DFT results

Li7CuO5(O2)3 (Cm) by DFT (PBE) → conventional cell volume (38 atoms) 350.4 Å³, volume per atom 9.220 Å³
CsHgSb (#187) by optB86b-vdW → unit cell volume 119.6 Å³, number of atoms in the cell 3
zirconium tetrachloride (#13) by PET-MAD-S 1.6+D3(BJ) (machine-learned potential) → cell volume V (Z = 2) 274.0 Å³, volume per atom 27.40 Å³
wurtzite SiGe (P63mc) by DFT (PBEsol) → cell volume (4 atoms) 84.85 Å³